{"compound": "monoclinic La6Sb5Te", "space_group": "C2/m", "method": "r2SCAN+rVV10", "intraband plasma frequency [eV]": 2.64, "RMS Fermi velocity [×10⁵ m/s]": 6.26, "ρ0 × λ [×10⁻¹⁶ Ω m²]": 44.8, "minimum plasma energy ħω_p [eV]": 2.58, "largest intraband plasma frequency [eV]": 2.69, "ρ × λ (best axis) [×10⁻¹⁶ Ω m²]": 42.4}
{"compound": "monoclinic HfZrS3Se", "space_group": "C2/m", "system": "2D slab, 2 monolayers", "method": "HSE06+D3", "cleavage energy [J/m²]": 0.3}
{"compound": "Cu4SiP8", "space_group": "I41/a", "method": "DFT-r2SCAN", "direction-averaged coefficient of linear thermal expansion (CLTE) at 300 K [10⁻⁶/K]": 12.0, "mean coefficient of linear thermal expansion from 300 to 1000 K [10⁻⁶/K]": 13.0, "coefficient of thermal expansion at 300 K in the full quasiharmonic approximation [10⁻⁶/K]": 13.4, "mean Gruneisen coefficient γ(300 K)": 1.54, "thermal pressure slope αV·KT at 300 K [MPa/K]": 3.3, "zero-point volume expansion [% of volume]": 0.61}
{"compound": "ZnSnAsP", "space_group": "R3m", "method": "r2SCAN+SOC", "remark": "The undoped crystal's own electrons and holes change the coefficient by 10 μV/K or more up to 10¹⁹ per cm³ at 600 K and up to 10¹⁹ at 900 K, and the second set's often at heavier doping and lower temperature too. Those values, of which some even have their sign reversed, hang on the gap, and on giving electrons and holes the same relaxation time. r2SCAN usually makes a gap too narrow. HSE06 gives these bands a gap of 0.57 eV", "σaa/τ at zero doping and T = 300 K [×10¹⁸ per Ω m s]": 0.016, "σaa/τ at zero doping and T = 600 K [×10¹⁸ per Ω m s]": 0.38, "σaa/τ at zero doping and T = 900 K [×10¹⁸ per Ω m s]": 1.6, "σc/τ (undoped, 300 K) [×10¹⁸ per Ω m s]": 0.0092, "σc/τ (undoped, 600 K) [×10¹⁸ per Ω m s]": 0.24, "σc/τ (undoped, 900 K) [×10¹⁸ per Ω m s]": 1.1}
{"compound": "La3Fe2Sn7", "space_group": "Cmmm", "method": "DFT-r2SCAN", "remark": "doubtful: it includes the strain energy of another functional's geometry", "E_form [eV atom⁻¹]": -0.5}
{"compound": "hexagonal Zr2Sn", "space_group": "P63/mmc", "method": "RPA@r2SCAN", "remark": "doubtful: it includes the strain energy of another functional's geometry", "E_form [eV atom⁻¹]": -0.6}
{"compound": "EuMoO4", "space_group": "I41/a", "system": "(001) surface, 11.5 Å film", "method": "DFT-r2SCAN", "valence band maximum below the vacuum level [eV]": 3.7}
{"compound": "Mg4SSe3", "space_group": "Amm2", "method": "HISS", "mean atomic volume [A^3/atom]": 25}
{"compound": "BaRh2(P2O7)2", "space_group": "P-1", "method": "DFT-r2SCAN", "energy separation between the two highest valence bands [eV]": 0.09}
{"compound": "cubic BaSnO3", "system": "Ba-site vacancy (VBa), Δμ at the growth limit of lowest defect ΔHf", "method": "r2SCAN with HSE06 band edges", "formation energy with the Fermi level at midgap [eV]": 3.57}
{"compound": "Re3S4Br", "space_group": "P21/c", "method": "DFT-r2SCAN", "shear modulus μ [GPa]": 16.7, "Young modulus [GPa]": 39.2, "Poisson's ratio": 0.17, "mass density [g/cm^3]": 6.65, "modulus of hydrostatic compression [GPa]": 15.0, "elastic anisotropy index Aᵁ": 4.6}
{"compound": "BaTiO3", "space_group": "Amm2", "system": "+3.38% shear strain between [100] and [001]", "observed": "unstrained BaTiO3 (P4mm): band gap = 3.05 eV (ceramic, 298 K)", "method": "HLE17", "calculated energy gap [eV]": 2.5}
{"compound": "monoclinic NaC2S2", "space_group": "C2/m", "method": "DFT-PBEsol", "lowest zone-center optical phonon frequency (negative if imaginary) [cm-1]": 62.97, "mean clamped-ion dielectric constant": 5.088, "long-wavelength index of refraction (isotropic average)": 2.256}
{"compound": "LiZrNiIn", "space_group": "F-43m", "method": "DFT-HSE06", "calculated minimum vertical gap between the valence and conduction bands [eV]": 1.37, "mass density [g/cm^3]": 7.21}
{"compound": "orthorhombic CaYPtSi3", "space_group": "Imm2", "method": "DFT-r2SCAN", "average Bader volume of Ca [Å^3]": 12.9, "average Bader volume of Y [Å^3]": 15.6, "average Bader volume of Pt [Å^3]": 27.7, "average Bader volume of Si [Å^3]": 20.6}
{"compound": "monoclinic Na2PbNiO4(111)", "space_group": "P2/m", "method": "RPBE", "remark": "relaxed again to a volume 9% larger than its try's", "Ead of O using RPBE [eV]": 2.96, "Ead of Cl using RPBE [eV]": -0.46, "DFT-RPBE ΔΔE_ads(O − Cl) [eV]": 3.42}
{"compound": "cubic Ca2Au6Ge", "space_group": "Fm-3m", "method": "DFT-r2SCAN", "real relative permittivity (n² − k²) at 633 nm": -7.6, "imaginary dielectric function ε2(633 nm)": 15}
{"compound": "monoclinic In4AlAs3Sb2", "space_group": "Cm", "method": "DFT-HSE06", "conduction-band effective mass [m₀]": 0.04}
{"compound": "monoclinic SrLaTi2O6", "space_group": "Pc", "method": "r2SCAN+U", "effective valence band density of states (300 K) [cm⁻³]": 2.2e+20, "splitting between the top valence band and the next same-spin band [eV]": 0.00}
{"compound": "LaPd7", "space_group": "Fm-3m", "system": "neutral La interstitial, 32-atom cell, Pd-rich", "method": "DFT-PBEsol", "remark": "doubtful", "formation enthalpy [eV]": 5.8}
{"compound": "tetragonal MgMnZn2N", "space_group": "P4/mmm", "system": "lattice fixed to that of MgMnNi2N", "method": "LAK", "net magnetic moment μ [μB per atom]": 0.6}
{"compound": "tetragonal Ba2Pt4GeAs3", "space_group": "P-4m2", "method": "DFT-r2SCAN", "bare conduction-electron plasma energy Ep [eV]": 4.04, "minimum Drude plasma frequency over polarization directions [eV]": 2.29, "ħω of the lowest plasmon [eV]": 12.76, "plasmonic figure of merit −ε′/ε″ at 633 nm": 0.24, "solar absorptance αs (opaque) [%]": 45, "daylight transmittance of a 10 nm film [%]": 39}
{"compound": "rhombohedral alite (Ca3SiO5)", "method": "DFT-r2SCAN", "root-mean-square displacement of Ca along one axis at 298 K [Å]": 0.081, "root-mean-square displacement of Si along one axis at 298 K [Å]": 0.066, "root-mean-square displacement of O along one axis at 298 K [Å]": 0.093}
{"compound": "orthorhombic Ag2ScF5", "space_group": "Immm", "method": "DFT-PBEsol", "lowest zone-center optical phonon frequency (negative if imaginary) [cm-1]": 50.44, "mean clamped-ion dielectric constant": 3.144, "long-wavelength index of refraction (isotropic average)": 1.773}